Calculated properties

iron disilicide (space group Cmce, no. 64)
functional: HSE06+D3
cell volume (48 atoms): 557.8 Å³
volume per atom: 11.62 Å³